| compound | symmetry | theory | remark | electronic heat capacity coefficient [mJ/(mol K²)] |
|---|---|---|---|---|
| NbWB2 (niobium tungsten boride) | Amm2, #38 | PBEsol+DMFT | doubtful: differences from other cells or methods may come from unequal k-meshes, smearings or other settings | 3.928 |